Simulation summary

[r²SCAN with HSE06 band edges] VH2 deposited on InGaAs2(001) (remark: this method failed its lab check): n-type Schottky barrier = -0.21 eV, p-type Schottky barrier = 0.73 eV
[r²SCAN] intermetallic Zr6NiAu2 (P-62m): electric field gradient Vzz at Ni = 7.93 ×10²¹ V/m², Ni-site field-gradient asymmetry parameter = 0.00, absolute value of eQV_zz/h at the nickel nucleus = 31.1 MHz, highest NQR transition frequency for Ni = 15.5 MHz
[PET-OMat-S (machine-learned potential)] TiBi2FeO6 (R-3), +3% biaxial strain in the (0001) plane, other dimensions held: elastic strain energy = 17.92 meV per atom, avg. in-plane stress (+ = tension) = 6.776 GPa
[PET-OMat-S (machine-learned potential)] Na2ZnSnSTe3 (Cm): lowest optical phonon frequency at Γ (imaginary shown as negative) = 42.02 cm^-1